Computed values

formula, space group, method, result
magnesium cadmium zinc telluride MgCdZn3Te5, "Imm2, No. 44", HSEsol, computed Eg^dir 2.010 eV
D023 HfAl3, -, "Meep, on r2SCAN", photomask dense-line image contrast 91.1 %; mask's best-focus shift between two pitches 13.0 nm